Simulation summary

compound, space group, case, theory, result
Ho2Zn17, No. 166, -, r2SCAN, interband part of Im ε(ω) at a photon energy of 0.5 eV 93; interband part of Im ε(ω) at a photon energy of 0.75 eV 67; interband part of Im ε(ω) at a photon energy of 1 eV 43; interband part of Im ε(ω) at a photon energy of 1.25 eV 30; interband part of Im ε(ω) at a photon energy of 1.5 eV 28; interband part of Im ε(ω) at a photon energy of 2 eV 27
TiMnPd2, I4/mmm, -, r2SCAN, formation enthalpy -0.53 eV/atom
BaSrZr2O6, No. 65, -, r2SCAN, "electron density-of-states effective mass 0.78 m0; effective density of states at the conduction band edge at 300 K 1.7e+19 cm⁻³; ΔE to next CB 0.01 eV; hole effective mass mh* 2.0 m0; m*_DOS,h 3.1 m0; effective density of states in the valence band at 300 K 1.4e+20 cm⁻³"
Sc5Ge0.75Si2.25, No. 193, random solid solution, r2SCAN, energy of mixing -0.1 meV atom⁻¹; regular-solution interaction parameter -0.002 eV per shared site; ρ 3.60 g/cm3; relative volume of mixing ΔV_mix/V_Vegard 0.0 %